DFT results

We ran r2SCAN meta-GGA on Ba₃O₆W (R-3) and found that its isochoric heat capacity (50 K) is 57 J/(mol K), its isochoric heat capacity (100 K) is 113 J/(mol K), its isochoric heat capacity (200 K) is 177 J/(mol K), its isochoric heat capacity (298 K) is 208 J/(mol K), its isochoric heat capacity (600 K) is 237 J/(mol K) and its isochoric heat capacity (1000 K) is 245 J/(mol K).
When the (001) Ge₆TaV₂ surface (C222) (13.2 Å slab) is calculated with PBEsol+DMFT, the electronic heat capacity coefficient γ is 42.696 mJ/(mol K²).
We ran PBEsol+DMFT on As₂NbTa (Imm2) (+2.4% (001) biaxial strain) and found that its electronic heat capacity coefficient γ is 0.632 mJ/(mol K²).
When Y3CrAl3Sn2 (P-62m) is calculated with r2SCAN meta-GGA, the energy above hull is 55 meV/atom, the cohesive energy is 4.25 eV/atom, the states at Fermi level is 0.24 per eV per atom, the unenhanced Sommerfeld coefficient is 5.04 mJ/(mol K²), the density is 5.28 g/cm³ and the formation energy with spin-orbit coupling is -0.571 eV/atom.